First-principles data

wurtzite indium monophosphide [No. 186] was studied in r2SCAN+rVV10 with HSE06 band edges, where its p-type Fermi-level pinning energy relative to the valence band maximum equals -0.54 eV and its n-type Fermi-level limit below the conduction band edge equals -0.74 eV.